Computed values

HSE predicts that Mg2ZnF6 in Pnnm has an electronic part of the relative permittivity (εel) of 2.00, an index of refraction of 1.41, a birefringence magnitude of 0.037, a below-gap reflectance of 0.029 and a high-frequency polarizability α∞ of 6.18 Å³ per formula unit.

HSE predicts that monoclinic ferric arsenate has an electronic part of the relative permittivity (εel) of 3.71, an index of refraction of 1.93, a birefringence magnitude of 0.041, a below-gap reflectance of 0.100 and a high-frequency polarizability α∞ of 8.53 Å³ per formula unit.

HSE predicts that AgV(SO₄)₂ in R-3, #148 has an electronic part of the relative permittivity (εel) of 3.14, an index of refraction of 1.77, a birefringence magnitude of 0.027, a below-gap reflectance of 0.078 and a high-frequency polarizability α∞ of 14.1 Å³ per formula unit.

r²SCAN predicts that BaHo2PdO5 in P4/mbm has an electronic part of the relative permittivity (εel) of 5.09, an ε_ion of 17.7, an index of refraction of 2.26, a birefringence magnitude of 0.137, a below-gap reflectance of 0.149 and a high-frequency polarizability α∞ of 16.9 Å³ per formula unit.